DFT results

We ran r2SCAN on KLu2Zn4Ge2 (P-3m1, No. 164) and found that its calculated bandgap energy is 0.00 eV.
When Pt2HfAl (P6_3/mmc, No. 194) is calculated with PBEsol with the coupling to phonons, the Sommerfeld coefficient is 6.95 mJ/(mol K²).
We ran PBEsol on L12 Pt3Sn (Pm-3m) (at 6 GPa) and found that its density of states N(E) averaged over approximately E_F ± 0.2 eV is 0.300 states/eV per atom, its average electron speed at the Fermi level is 3.174 10⁵ m/s, its VRH shear modulus G is 77.92 GPa, its VRH Young's modulus is 212.7 GPa, its elastic stiffness constant C11 is 345.5 GPa and its elastic stiffness constant C12 is 221.7 GPa.
As measured, Zr (hcp, P63/mmc) has an electron–phonon coupling constant of 0.41. We ran r2SCAN on Zr (Fm-3m) and found that its electron-phonon mass enhancement parameter λ is 1.315 and its electron MFP at 300 K is 1.927 nm.
When LiI (P6_3/mmc, No. 194) is calculated with PBE+D3(BJ) (remark: doubtful: it includes the strain energy of another functional's geometry), the ΔE relative to the B1 phase is -11.79 meV atom⁻¹.
We ran r2SCAN on KCr3As3 (P2_1/m, No. 11) and found that its density is 4.30 g/cc, its cohesive energy of the solid is 3.13 eV/atom and its electronic DOS g(E_F) is 0.21 per eV per atom.
When a nanosheet of WSeTe (two layers, turned 180°, Se over W) is calculated with HSE03, the calculated bandgap energy is 1.01 eV.
When Cs2HfCl6 (Fm-3m) is calculated with r2SCAN, the V/N is 32.1 Å3/atom.